Task: estimate the r2SCAN result for Mg3ScN3 (space group P63/mmc).
Answer: cell volume (14 atoms) 169.3 Å³ and volume per atom 12.09 Å³

Q: What does r2SCAN give for Cd2HgMgO4 (space group Cmmm, #65)?
A: The cell volume is 199.7 Å³ and the number of formula units Z is 2.

Task: estimate the r2SCAN result for MnSe2Ti6 (space group P-62m, #189).
Answer: cell volume (Z = 1) 141.3 Å³ and volume per atom 15.70 Å³

Q: What does r2SCAN+rVV10 give for FeGeO3 (space group Pmma, #51) (remark: doubtful: two programs disagree under rVV10)?
A: The cell volume is 115.2 Å³ and the number of formula units Z is 2.

Q: What does PBEsol give for cubic F6Rb2Si?
A: The cell volume is 593.7 Å³, the number of atoms in the cell is 36 and the volume per atom is 16.49 Å³.

Task: estimate the r2SCAN result for ordered Na0.5Li1.5CuSn (space group I-42d, #122).
Answer: cell volume (32 atoms) 527.7 Å³

Q: What does r2SCAN-L give for Hf2InN (space group R3m)?
A: The cell volume (hexagonal axes, 12 atoms) is 201.5 Å³.

Q: What does HSE12s give for ordered Pd3In1.5Ga0.5Hf (space group Cmmm, #65)?
A: The cell volume (24 atoms) is 415.8 Å³ and the volume per atom is 17.33 Å³.

Q: What does RPBE give for KYbSiS4 (space group P21)?
A: The cell volume (Z = 2) is 384.7 Å³.

Q: What does PBEsol give for ordered GaSb0.5As0.5 (space group F-43m, #216)?
A: The cell volume is 1638 Å³ and the number of atoms in the cell is 64.

Task: estimate the PBEsol result for LaO4Sb (space group I4_1/a, #88).
Answer: cell volume (Z = 4) 339.5 Å³ and volume per atom 14.15 Å³

Task: estimate the r2SCAN result for AlLi3SrTe4 (space group Pnma, #62).
Answer: cell volume 1092 Å³ and number of atoms in the cell 36

Task: estimate the rVV10 result for N6Zn (space group P2_1/c, #14).
Answer: cell volume 388.9 Å³, number of formula units Z 4 and volume per atom 13.89 Å³

Task: estimate the PBEsol result for LaIn3 (space group Pm-3m).
Answer: cell volume 104.0 Å³ and number of atoms in the cell 4

Task: estimate the r2SCAN+rVV10 result for leiteite (As2O4Zn).
Answer: cell volume 394.8 Å³ and number of formula units Z 4

Q: What does r2SCAN give for AgHg2O12Sr2V3 (space group I4_1/acd, #142)?
A: The cell volume (Z = 8) is 2258 Å³ and the volume per atom is 14.11 Å³.

Task: estimate the EAM (force field) result for MoW6 (space group I4/mmm, #139).
Answer: cell volume 222.1 Å³ and number of formula units Z 2

Q: What does LDA give for C2Mg (space group P4_2/mnm, #136)?
A: The cell volume is 72.95 Å³, the number of atoms in the cell is 6 and the volume per atom is 12.16 Å³.

Q: What does r2SCAN give for half-Heusler FeSbTi?
A: The cell volume is 215.8 Å³, the number of formula units Z is 4 and the volume per atom is 17.98 Å³.

Task: estimate the r2SCAN result for alpha-NaFeO2-type HfN2Sr.
Answer: cell volume (hexagonal axes) 171.2 Å³, number of atoms in the cell 12 and volume per atom 14.27 Å³

Q: What does MACE-MPA-0 (machine-learned potential) give for Ba2YInAg2S2Se4 (space group C2/m)?
A: The cell volume (24 atoms) is 633.8 Å³.

Task: estimate the LAK result for Al3BN4 (space group P-43m, #215).
Answer: cell volume 74.29 Å³, number of atoms in the cell 8 and volume per atom 9.286 Å³

Task: estimate the MACE-MPA-0 (machine-learned potential) result for NaBiZr2O6 (space group P4mm).
Answer: cell volume 150.8 Å³ and number of atoms in the cell 10

Task: estimate the PBE result for HgTe2Zn (space group P3m1, #156).
Answer: cell volume 131.5 Å³ and number of formula units Z 1